Q: What does DFT (PBEsol) give for Al3Ga2N3As2 [C2]?
A: The cell volume V (20 atoms) is 294.1 Å³.

Task: estimate the DFT (r2SCAN) result for CuReO4 [Fd-3m].
Answer: cell volume V 637.0 Å³ and number of formula units Z 8

Task: estimate the hybrid DFT (HSE06) result for Be<sub>2</sub>PoTe [P-4m2, no. 115].
Answer: cell volume V (4 atoms) 94.24 Å³ and volume per atom 23.56 Å³

Task: estimate the r2SCAN+D3(BJ) result for As2SO [P-1].
Answer: cell volume V 166.4 Å³ and number of formula units Z 2

Task: estimate the DFT (LDA) result for K<sub>2</sub>SiTe<sub>4</sub>Zn [I-42m, no. 121].
Answer: cell volume V 468.0 Å³ and number of atoms in the cell 16

Q: What does DFT (PBEsol) give for C<sub>2</sub>Ru [Pmmn, no. 59]?
A: The cell volume V is 55.17 Å³ and the number of formula units Z is 2.

Task: estimate the rev-vdW-DF2 result for GeLaNPd [P4/nmm, no. 129].
Answer: cell volume V 139.8 Å³ and number of formula units Z 2

Task: estimate the DFT (r2SCAN) result for Pb<sub>5</sub>Pt<sub>2</sub> [R-3m, no. 166].
Answer: cell volume V (hexagonal axes, 21 atoms) 566.5 Å³

Task: estimate the r2SCAN+rVV10 result for spinel ZnIn2O4 [Fd-3m].
Answer: cell volume V 704.5 Å³, number of formula units Z 8 and volume per atom 12.58 Å³

Task: estimate the SevenNet-0 (machine-learned potential) result for Hg<sub>3</sub>Se<sub>5</sub>Zn<sub>2</sub> [R3m, no. 160].
Answer: cell volume V (hexagonal axes) 834.9 Å³ and number of formula units Z 3

Task: estimate the mBEEF result for LaScP2 [P4/mmm].
Answer: cell volume V (4 atoms) 94.86 Å³ and volume per atom 23.72 Å³

Task: estimate the DFT (r2SCAN) result for AlGaInSb<sub>3</sub> [Pm, no. 6].
Answer: cell volume V 373.2 Å³ and number of formula units Z 2

Q: What does DFT (PBEsol) give for InPdY<sub>2</sub> [Fm-3m, no. 225]?
A: The cell volume V is 373.6 Å³, the number of atoms in the cell is 16 and the volume per atom is 23.35 Å³.

Q: What does DFT (PBE) give for C40 VSi2 [P6422]?
A: The cell volume V (Z = 3) is 115.7 Å³.

Task: estimate the r2SCAN-L result for BaGeSb [P-6m2].
Answer: cell volume V 99.00 Å³ and number of atoms in the cell 3

Task: estimate the DFT (r2SCAN) result for CsAg2TeCl [I4mm].
Answer: cell volume V 316.4 Å³, number of formula units Z 2 and volume per atom 31.64 Å³

Q: What does DFT (r2SCAN) give for Al<sub>4</sub>Pa [Imma, no. 74]?
A: The cell volume V (20 atoms) is 377.6 Å³.

Task: estimate the DFT (PBE) result for CaF2 [P4/nmm].
Answer: cell volume V 80.34 Å³ and number of formula units Z 2

Q: What does PBE+U give for Gd9W3MoP [P6_3/mmc]?
A: The cell volume V is 719.3 Å³ and the number of atoms in the cell is 28.

Q: What does DFT (PBEsol) give for ordered Hf<sub>0.75</sub>Ti<sub>0.25</sub>O<sub>2</sub> [Amm2, no. 38]?
A: The cell volume V (24 atoms) is 256.0 Å³.

Task: estimate the DFT (r2SCAN) result for Fe2PbAs2 [Pm].
Answer: cell volume V (10 atoms) 200.9 Å³ and volume per atom 20.09 Å³

Task: estimate the HISS result for CsSe<sub>2</sub>Sm [R-3m, no. 166].
Answer: cell volume V (hexagonal axes) 416.5 Å³, number of atoms in the cell 12 and volume per atom 34.71 Å³

Q: What does DFT (r2SCAN) give for perovskite CaO<sub>3</sub>Os?
A: The cell volume V (Z = 4) is 229.6 Å³ and the volume per atom is 11.48 Å³.

Q: What does DFT (PBEsol) give for H<sub>2</sub>KNaO<sub>2</sub> [Pm, no. 6]?
A: The cell volume V is 78.93 Å³ and the number of formula units Z is 1.

Q: What does GFN1-xTB (tight binding) give for As<sub>4</sub>BGa<sub>3</sub> [R3m, no. 160]?
A: The cell volume V (hexagonal axes, 24 atoms) is 509.6 Å³.

Task: estimate the DFT (PBEsol) result for AsP<sub>3</sub>Zr<sub>4</sub> [Pm-3m, no. 221].
Answer: cell volume V 147.0 Å³ and number of formula units Z 1

Task: estimate the revPBE+D3 result for HoMnO<sub>3</sub> [P6<sub>3</sub>cm, no. 185].
Answer: cell volume V 368.1 Å³ and number of formula units Z 6

Q: What does PBE+D3 give for stibnite-type Bi<sub>2</sub>S<sub>3</sub>?
A: The cell volume V is 486.0 Å³, the number of atoms in the cell is 20 and the volume per atom is 24.30 Å³.

Q: What does DFT (r2SCAN) give for BaSrMg3O5 [Imm2]?
A: The cell volume V is 272.7 Å³, the number of formula units Z is 2 and the volume per atom is 13.63 Å³.

Task: estimate the DFT (r2SCAN) result for BRu<sub>2</sub>V [P2<sub>1</sub>/m, no. 11].
Answer: cell volume V 91.52 Å³, number of atoms in the cell 8 and volume per atom 11.44 Å³

Task: estimate the PET-OMAD-S (machine-learned potential) result for CoNbPb [F-43m, no. 216].
Answer: cell volume V 214.4 Å³ and number of atoms in the cell 12

Q: What does DFT (r2SCAN) give for HgMg<sub>2</sub>Se<sub>4</sub>Zn [P-4m2, no. 115]?
A: The cell volume V (8 atoms) is 209.1 Å³.